Compound	Space group	System	experiment	Theory	Remark	Result
CuGaBrCl3	P1	at 300 K	-	r2SCAN+rVV10	-	frequency below which heat is carried in 100 nm grains (50%) 29 cm-1; frequency below which heat is carried in 100 nm grains (90%) 46 cm-1
AgAl7	R-3m, rhombohedral	-	-	r2SCAN meta-GGA	-	permittivity at 633 nm (ε1) -49; permittivity at 633 nm (ε2) 29
Mo2IrPd	Pmm2	-	-	r2SCAN meta-GGA	-	electrons per atom (filled shells, Mo 4d) 5.2; band centre from the Fermi level (filled shells, Mo 4d) -2.66 eV; electrons per atom (filled shells, Ir 5d) 7.8; band centre from the Fermi level (filled shells, Ir 5d) -3.43 eV; electrons per atom (filled shells, Pd 4d) 9.1; band centre from the Fermi level (filled shells, Pd 4d) -4.07 eV
orthorhombic Ca3VN3(100)/tetragonal Zr3GeO8(001)	-	-	-	r2SCAN+rVV10	-	work of separation 1.35 J/m²; shortest distance across 2.18 Å; interface dipole -1.96 eV
Y6MgSi2S14	P3, trigonal	-	-	r2SCAN meta-GGA	-	bulk over shear modulus 1.96; longitudinal sound speed 5.74 km/s; transverse sound speed 3.17 km/s; mean sound speed 3.53 km/s; Debye temperature 382 K; minimum lattice thermal conductivity 0.89 W/(m K)
Ni3Pt5Si4	C2, monoclinic	-	-	r2SCAN meta-GGA	-	calculated band gap 0.00 eV
La6RhIrIn2	R-3, rhombohedral	Mössbauer hyperfine parameters of 193Ir	-	r2SCAN meta-GGA	-	isomer shift against Ir metal (Ir) 3.94 mm/s
HoLu2N3	P-3m1	-	-	r2SCAN meta-GGA	4f levels left out	energy above hull 3 meV/atom; density 11.32 g/cm³
BiO2	P42/mnm	-	-	r2SCAN meta-GGA	-	interband ε2 (0.5 eV) 1.3; interband ε2 (0.75 eV) 1.4; interband ε2 (1 eV) 1.5; interband ε2 (1.25 eV) 1.2; interband ε2 (1.5 eV) 0.82; interband ε2 (2 eV) 0.54
Hf4Zr3	P63/m	-	-	r2SCAN meta-GGA	-	states at Fermi level with spin-orbit coupling 0.71 per eV per atom; cohesive energy with spin-orbit coupling 5.83 eV/atom
MgAu2Zn4	R-3m, rhombohedral	-	-	r2SCAN meta-GGA	-	colour CIELAB (L*) 84; colour CIELAB (a*) 13; colour CIELAB (b*) 4; colour CIELAB (C*) 13
Y3ZrAs4	Cmmm	Sb substituting for As (next to 4 Y and 2 Zr), 1 in 16	-	r2SCAN+SOC	doubtful: it includes the strain energy of another functional's geometry	substitution energy 1.16 eV
MnGa2MoO6	C2/c, monoclinic	-	-	r2SCAN+U	-	mean Bader basin volume (Mn) 9.7 Å³; mean Bader basin volume (Ga) 8.8 Å³; mean Bader basin volume (Mo) 10.6 Å³; mean Bader basin volume (O) 13.2 Å³
V4O9	Pnma, orthorhombic	-	density 3.77 g/cm³ (orthorhombic, X-ray density)	r2SCAN+U	-	density 3.82 g/cm³; energy above competing phases 9 meV/atom; states at Fermi level 0.10 per eV per atom
V(110) on MgO(110) (rock salt structure)	-	-	-	r2SCAN+rVV10	-	spacing 2.24 Å
ScTiCoRu	P4mm, tetragonal	-	-	r2SCAN meta-GGA	-	interband ε2 (0.5 eV) 24; interband ε2 (0.75 eV) 31; interband ε2 (1 eV) 32; interband ε2 (1.25 eV) 26; interband ε2 (1.5 eV) 25; interband ε2 (2 eV) 23
ZnCr2O4	Fd-3m	-	-	optB86b-vdW	in its own antiferromagnetic order	magnetic moment 0.00 μB/atom
Y16GeC7S8	P-1	-	-	HSE06 hybrid DFT	-	calculated band gap 0.13 eV
MgMnAu2O6	C2/c, monoclinic	-	-	r2SCAN+U	-	shear modulus 58.3 GPa; Young's modulus 146 GPa; Poisson ratio 0.25; density 8.06 g/cm³; hydrostatic bulk modulus 78.3 GPa; universal anisotropy index 2.1
K2NaUBr8	P2/m	-	-	HSE06 hybrid DFT	-	calculated band gap 1.71 eV
monoclinic HfMo2O8	C2/c, monoclinic	oxygen vacancy (V_O), Wyckoff site 8f, x = 0.13, y = 0.46, z = 0.66	-	r2SCAN with HSE06 band edges	further charges may be stable	transition level above valence band (+2/+1) 2.43 eV; transition level below conduction band (+2/+1) 1.95 eV
GaVO4	Cmcm, orthorhombic	lattice parameters set to AlVO4 values	-	HSE06+BSE	-	binding energy of the lowest direct exciton 1.097 eV; energy of the lowest bright exciton 3.780 eV; refractive index at 589 nm with excitons 2.163
CsLaP2S6	P2_1/c, monoclinic	-	-	PBEsol, at the ground state's structure	-	estimated depth of Ce³⁺'s 5d level below the conduction band 0.45 eV
Cu3Ga3SiSe8	P-4	-	-	r2SCAN meta-GGA	-	bulk over shear modulus 1.91; longitudinal sound speed 4.34 km/s; transverse sound speed 2.41 km/s; mean sound speed 2.68 km/s; Debye temperature 283 K; minimum lattice thermal conductivity 0.64 W/(m K)
HfNb3P4	Pm-3m, cubic	-	-	PET-OMAD-S (machine-learned potential)	-	bulk modulus 166 GPa
CaScGaS4	Imma, orthorhombic	-	-	r2SCAN meta-GGA	-	mean on site force constant (Ca) 123 N/m; mean on site force constant (Sc) 120 N/m; mean on site force constant (Ga) 144 N/m; mean on site force constant (S) 116 N/m
Y2PdPt5	Pbam, orthorhombic	-	-	r2SCAN meta-GGA	-	states at Fermi level with spin-orbit coupling 0.66 per eV per atom
Co2FeGa	P4/mmm	-	-	r2SCAN meta-GGA	-	plasma frequency 3.98 eV; rms Fermi velocity 5.26 ×10⁵ m/s; resistivity times mean free path 16.9 ×10⁻¹⁶ Ω m²; lowest plasma frequency 0.89 eV; highest plasma frequency 4.83 eV; resistivity times mean free path along best axis 11.4 ×10⁻¹⁶ Ω m²
ordered Mg0.5Zn0.5O	P4/mmm, tetragonal	+0.5% [110] uniaxial strain	-	PBEsol on HSE06 bands+SOC	-	electron mobility at 300 K (mean over directions) 313.2 cm²/(V s); electron mobility at 300 K (along the stress) 310.6 cm²/(V s); electron mobility at 300 K (across the stress, on average) 314.5 cm²/(V s)
CeNiNpO6	P-31c, trigonal	-	-	r2SCAN+U	-	sizes of spin moments (with spin-orbit coupling, Ni) 1.67 μB; sizes of spin moments (with spin-orbit coupling, Np) 0.99 μB; net spin moment (with spin-orbit coupling) 1.05 μB per formula unit
NaAg2TaS4	I-42m, tetragonal	-	-	r2SCAN+rVV10	-	volume 24.1 Å³/atom
Sc4CSe3	Cmmm, orthorhombic	-	-	r2SCAN meta-GGA	-	elastic constant (C44) 63.5 GPa; elastic constant (C55) 87.5 GPa; elastic constant (C66) 60.4 GPa